Calculated properties

r²SCAN+rVV10 gives BaVSe3 (space group Cmc21) an enthalpy of formation of -1.49 eV atom⁻¹.

r2SCAN predicts that La2YCuO5 (space group No. 11) has an enthalpy of formation of -3.15 eV atom⁻¹.